DFT results

With r2SCAN+rVV10, we obtain for K2TlNpTe4 in P2/m a formation energy of -0.98 eV/atom.

With PBEsol, we obtain for BeSeTeZn in R3m a formation energy of -0.53 eV/atom.

Calculations on B2Mn in P6/mmm (non-spin-polarized) with r2SCAN yield a formation energy of 0.02 eV/atom. When B2Mn (P6/mmm) is measured, the formation enthalpy is -94.2 kJ/mol, or -0.325 eV/atom (298 K).

Calculations on C6H7ClN2O2 in P-1 with r2SCAN+rVV10 yield a formation energy of -0.21 eV/atom.

Calculations on hexagonal GaInO3 with PBE yield a formation energy of -1.69 eV/atom.

Calculations on CaGe2Ni in Cmcm with r2SCAN yield a formation energy of -0.57 eV/atom.

With r2SCAN+U, we obtain for Ca3CeNaO13V3 in P1 a formation energy of -2.98 eV/atom.

Calculations on Ag3PS3 in P21/c with r2SCAN yield a formation energy of -0.17 eV/atom.

Calculations on GaNaSb in C2/m with r2SCAN yield a formation energy of -0.37 eV/atom.

With rMS-RPBEl, we obtain for Ga6Sr in P4/mmm a formation energy of -0.26 eV/atom.

Calculations on Ga2IrLaRh in P4/nmm with r2SCAN yield a formation energy of -0.86 eV/atom.

With r2SCAN, we obtain for Al3Hf2Pt in P63/mmc a formation energy of -0.82 eV/atom.

With mBEEF, we obtain for HgPb3S3Se in Pmmm a formation energy of -0.36 eV/atom.

With PET-MAD-S 1.6 (machine-learned potential), we obtain for IrAsTe in P21/c a formation energy of -0.49 eV/atom.

Calculations on In3P2Sb in Cm with AM05 (remark: doubtful: it includes the strain energy of another functional's geometry) yield a formation energy of -0.13 eV/atom.

With r2SCAN, we obtain for As4HfLa2Sc in P2/m a formation energy of -1.58 eV/atom.

Calculations on BS5SrW in P21/c with r2SCAN yield a formation energy of -1.06 eV/atom.

Calculations on Bi3S4SbTe2 in Cm with PBEsol+D3 (remark: doubtful: it includes the strain energy of another functional's geometry) yield a formation energy of -0.32 eV/atom.

Calculations on AlInNbTe5 in R3m with r2SCAN+rVV10 yield a formation energy of -0.39 eV/atom.

Calculations on AuBaSr2 in R3m with r2SCAN yield a formation energy of -0.43 eV/atom.

Calculations on O6Sc3Y in Ia-3 with r2SCAN yield a formation energy of -3.83 eV/atom.

Calculations on GeInIr in P4/nmm with r2SCAN yield a formation energy of -0.27 eV/atom.

Calculations on CaClSeTl in R3m with RPA@r2SCAN yield a formation energy of -1.73 eV/atom.

Calculations on AlN27Sc18Y8 in P3m1 with r2SCANh yield a formation energy of -2.03 eV/atom.